DFT results

1. CH6N4O4 (space group P21/c): r2SCAN+D3(BJ) volume of the unit cell (60 atoms) 514.5 Å³, volume per atom 8.575 Å³